crystal	symmetry	theory	remark	result
amorphous SiCN (atomic ratio Si:C:N = 23:49:28, mass density 2.348 g cm⁻³)	-	r2SCAN+rVV10	a learned potential made the glass; the alloy has partly unmixed	vibrational contribution to the entropy at room temperature 1.131 k_B per atom; ZPE 129 meV atom⁻¹
NbBO₄	I4₁/amd, #141	r2SCAN, harmonic	-	first phonon band gap edge ratio from r2SCAN (upper/lower, 1 when there is no gap) 1.04; r2SCAN ZPE 101.0 meV atom⁻¹; S_vib(298 K, r2SCAN) 66.0 J/(mol K)
AgCuF4	P21/c	r2SCAN meta-GGA	-	lattice vibrational entropy at 50 K 16.8 J/(mol K); lattice vibrational entropy at 100 K 52.8 J/(mol K); lattice vibrational entropy at 200 K 118.8 J/(mol K); lattice vibrational entropy at 298 K 168.0 J/(mol K); lattice vibrational entropy at 600 K 265.2 J/(mol K); lattice vibrational entropy at 1000 K 340.2 J/(mol K)
ZrVCN	Pmma, #51	PBEsol+DMFT	-	linear specific heat coefficient γ 3.852 mJ/(mol K²)